Simulation summary

Au2Ag2SnBi (Cmcm) by GGA-PBEsol -> unit cell volume (24 atoms) 494.3 Å³
CoPdRh2O6 (Cmmm) by r2SCAN+U -> unit cell volume 217.8 Å³, number of atoms in the cell 20
Sm2O2Te (I4/mmm) by r²SCAN -> unit cell volume (Z = 2) 204.2 Å³
Ba2AuCu (Amm2) by LDA -> unit cell volume 239.5 Å³, number of atoms in the cell 8, volume per atom 29.94 Å³
NaLi2H3 (P-3m1) by GGA-PBEsol -> unit cell volume (Z = 1) 58.90 Å³, volume per atom 9.817 Å³
Ba2TmPaS6 (P21/c) by r2SCAN+rVV10 -> unit cell volume (20 atoms) 542.2 Å³
InAl4As4Sb (I-4m2) by SCAN -> unit cell volume 501.2 Å³, number of atoms in the cell 20
Fe3NiSi8 (Pmmm) by GGA-PBE -> unit cell volume 157.2 Å³, number of atoms in the cell 12, volume per atom 13.10 Å³
WNbC2 (P31m) by r²SCAN -> unit cell volume (Z = 3) 139.7 Å³
InScN2 (R3m) by PET-MAD-S 1.6+D3(BJ) (machine-learned potential) -> unit cell volume (hexagonal axes) 179.2 Å³, number of formula units Z 3
TaNb2N3 (P-6m2) by r²SCAN -> unit cell volume 65.10 Å³, number of atoms in the cell 6
RuCo (R-3m) by GGA-PBEsol (remark: not the ground state) -> unit cell volume (hexagonal axes) 71.40 Å³, number of atoms in the cell 6, volume per atom 11.90 Å³